PBEsol+DMFT at 300 K with a fixed double counting run on MnBe₃ (space group I4/mmm, no. 139), double counting: fixed, bands: pbesol, kelvin: 300 finished: magnetic ions' share of the states at the poorer edge of the gap by DMFT, taken as 0 if there is no gap or a wide band sets it = 0.00 %
r2SCAN+DMFT at 600 K with a fixed double counting run on dichromium nitride (Cr₂N) (space group Pnnm, no. 58), double counting: fixed, bands: r2scan, kelvin: 600 finished: magnetic ions' share of the states at the poorer edge of the gap by DMFT, taken as 0 if there is no gap or a wide band sets it = 0.00 %
r2SCAN+DMFT at 600 K with a fixed double counting run on Co₂NiGa₂ (space group I4/mmm, no. 139), double counting: fixed, bands: r2scan, kelvin: 600 finished: magnetic ions' share of the states at the poorer edge of the gap by DMFT, taken as 0 if there is no gap or a wide band sets it = 0.00 %
r2SCAN+DMFT at 600 K with a fixed double counting run on Fe₂CoAl₄ (space group I4/mmm, no. 139) finished: magnetic ions' share of the states at the poorer edge of the gap by DMFT, taken as 0 if there is no gap or a wide band sets it = 0.00 %, mean lasting moment of the Fe atoms by DMFT = 0.37 μB
PBEsol+DMFT at 600 K run on CuMgO₂ (space group C2/m, no. 12), double counting: following, bands: pbesol, kelvin: 600 finished: magnetic ions' share of the states at the poorer edge of the gap by DMFT, taken as 0 if there is no gap or a wide band sets it = 40 %
r2SCAN+DMFT at 600 K with a fixed double counting run on NaCu₃Ni₄O₁₂ (space group Im-3, no. 204), double counting: fixed, bands: r2scan, kelvin: 600 finished: magnetic ions' share of the states at the poorer edge of the gap by DMFT, taken as 0 if there is no gap or a wide band sets it = 0.00 %
r2SCAN+DMFT at 600 K with a fixed double counting run on FeGa₆Sn₂ (space group Amm2, no. 38) finished: magnetic ions' share of the states at the poorer edge of the gap by DMFT, taken as 0 if there is no gap or a wide band sets it = 0.00 %, mean lasting moment of the Fe atoms by DMFT = 0.49 μB
r2SCAN+DMFT at 600 K with a fixed double counting run on Mn3AlC (space group Pm-3m), double counting: fixed, bands: r2scan, kelvin: 600 finished: magnetic ions' share of the states at the poorer edge of the gap by DMFT, taken as 0 if there is no gap or a wide band sets it = 0.00 %
PBEsol+DMFT at 600 K with a fixed double counting run on full-Heusler Co₂MnGe finished: magnetic ions' share of the states at the poorer edge of the gap by DMFT, taken as 0 if there is no gap or a wide band sets it = 0.00 %, mean lasting moment of the Mn atoms by DMFT = 3.40 μB
r2SCAN+DMFT at 600 K with a fixed double counting run on millerite (nickel(II) sulfide) (space group R3m, no. 160) finished: magnetic ions' share of the states at the poorer edge of the gap by DMFT, taken as 0 if there is no gap or a wide band sets it = 0.00 %
PBEsol+DMFT at 600 K run on TaTc₂O₉ (space group P-3m1, no. 164) finished: magnetic ions' share of the states at the poorer edge of the gap by DMFT, taken as 0 if there is no gap or a wide band sets it = 0.00 %
PBEsol+DMFT at 600 K run on HfMoN (space group P4/nmm, no. 129) finished: magnetic ions' share of the states at the poorer edge of the gap by DMFT, taken as 0 if there is no gap or a wide band sets it = 0.00 %
r2SCAN+DMFT at 600 K run on Cu2HfF8 (space group I422), double counting: following, bands: r2scan, kelvin: 600 finished: magnetic ions' share of the states at the poorer edge of the gap by DMFT, taken as 0 if there is no gap or a wide band sets it = 80 %
PBEsol+DMFT at 600 K run on Mg₂V₃S₅ (space group P-6m2, no. 187) finished: magnetic ions' share of the states at the poorer edge of the gap by DMFT, taken as 0 if there is no gap or a wide band sets it = 87 %
PBEsol+DMFT at 600 K with a fixed double counting run on Mn₃SiC (space group R-3m, no. 166) finished: magnetic ions' share of the states at the poorer edge of the gap by DMFT, taken as 0 if there is no gap or a wide band sets it = 0.00 %, mean lasting moment of the Mn atoms by DMFT = 1.89 μB
PBEsol+DMFT at 600 K with J = 1 eV run on 2H-chromium disulfide, j: 1.0, double counting: following, bands: pbesol, kelvin: 600 finished: magnetic ions' share of the states at the poorer edge of the gap by DMFT, taken as 0 if there is no gap or a wide band sets it = 0.00 %
r2SCAN+DMFT at 600 K with a fixed double counting run on Fe₁₄AlGe (space group Cmmm, no. 65), double counting: fixed, kelvin: 600 finished: magnetic ions' share of the states at the poorer edge of the gap by DMFT, taken as 0 if there is no gap or a wide band sets it = 0.00 %
PBEsol+DMFT at 600 K with a fixed double counting run on chromium dihydride (CrH₂) (space group I4/mmm, no. 139) finished: magnetic ions' share of the states at the poorer edge of the gap by DMFT, taken as 0 if there is no gap or a wide band sets it = 0.00 %
r2SCAN+DMFT at 600 K with a fixed double counting run on VMn (space group Pm-3m, no. 221), double counting: fixed, bands: r2scan, kelvin: 600 finished: magnetic ions' share of the states at the poorer edge of the gap by DMFT, taken as 0 if there is no gap or a wide band sets it = 0.00 %
PBEsol+DMFT at 600 K with a fixed double counting run on Rh3V2O10 (space group P42/mnm), double counting: fixed, bands: pbesol, kelvin: 600 finished: magnetic ions' share of the states at the poorer edge of the gap by DMFT, taken as 0 if there is no gap or a wide band sets it = 0.00 %
r2SCAN+DMFT at 600 K with a fixed double counting run on Co₃Ni (space group I4/mmm, no. 139), double counting: fixed, bands: r2scan, kelvin: 600 finished: magnetic ions' share of the states at the poorer edge of the gap by DMFT, taken as 0 if there is no gap or a wide band sets it = 0.00 %
r2SCAN+DMFT at 600 K with a fixed double counting run on dicobalt boride (Co₂B) (space group I4/mcm, no. 140) finished: magnetic ions' share of the states at the poorer edge of the gap by DMFT, taken as 0 if there is no gap or a wide band sets it = 0.00 %
PBEsol+DMFT at 600 K with a fixed double counting run on Fe6GaSi (space group P4/mmm) finished: magnetic ions' share of the states at the poorer edge of the gap by DMFT, taken as 0 if there is no gap or a wide band sets it = 0.00 %, mean lasting moment of the Fe atoms by DMFT = 1.47 μB
r2SCAN+DMFT at 600 K with a fixed double counting run on Ca₃LaFe₄Si₄ (space group P4mm, no. 99), double counting: fixed, bands: r2scan, kelvin: 600 finished: magnetic ions' share of the states at the poorer edge of the gap by DMFT, taken as 0 if there is no gap or a wide band sets it = 0.00 %